Cu3CoS4 [#121]
functional: r²SCAN
total magnetic moment: 1.59 μB per formula unit

CaLa2CoO6 [R-3]
functional: r2SCAN+U
remark: the magnetic order is undecided
total magnetic moment: 1.0 μB per formula unit

ZrTa5C5 [C2/m]
functional: r²SCAN
total magnetic moment: 0.00 μB per formula unit

Ac2NiPdO6 [Fm-3m]
functional: r2SCAN+U
total magnetic moment: 0.00 μB per formula unit

Fe2CoPd [#47]
functional: LDA
remark: another spin order may be lower
total magnetic moment: 7.22 μB per formula unit

Fe6Co3Si2Ge [#12]
functional: PBEsol
remark: doubtful: it relaxed to a cell whose proportions differ from the given one's by over 8%; another spin order may be lower
total magnetic moment: 14.76 μB per formula unit

elpasolite Cs2NaBiCl6
functional: HSEsol
total magnetic moment: 0.00 μB per formula unit

C16H12CoN8 [#2]
functional: r2SCAN+rVV10
total magnetic moment: 0.00 μB per formula unit

AlTaWO7 [#160]
functional: r²SCAN
total magnetic moment: 0.00 μB per formula unit

TaTiVHfS8 [#10]
functional: HSE06+D3(BJ)
remark: another spin order may be lower
total magnetic moment: 2.00 μB per formula unit

CsCd4As3 [P4/mmm]
functional: r²SCAN
total magnetic moment: 0.00 μB per formula unit

Li2FeMoO4 [#119]
functional: r2SCAN+U
total magnetic moment: 0.00 μB per formula unit